Computed values

ordered Hf1.5Zr0.5Pd [P4mm, #99] | SCAN | density of states within about 0.4 eV of the Fermi level: 0.639 states/eV per atom
Ir2RuNi2 [Immm, #71] | DFT (r2SCAN) | interband ε2 (3 eV): 19 | interband ε2 (5 eV): 5.7
MnTa2Si3 [P63/mmc, #194] | DFT (r2SCAN) | bulk modulus: 228 GPa
In2CuS4 [I-4, #82] | DFT (PBEsol) | density of states within about 0.2 eV of the Fermi level: 0.751 states/eV per atom